DFT results

We ran r2SCAN+D4 on TaTe4I (space group P-1) and found that its smallest energy separation to the next band among states near the valence band maximum is 0.22 eV, its hole effective mass in the lightest direction is 0.37 m₀, its maximum eigenvalue of the hole effective-mass tensor is 1.54 m₀, its separation ΔE between the top valence band and the next lower band at the hole band edge is 0.32 eV, its conduction-band effective mass ratio in the layer plane (heaviest to lightest direction) is 5.0 and its electron effective mass along the lightest in-plane direction is 0.46 m₀.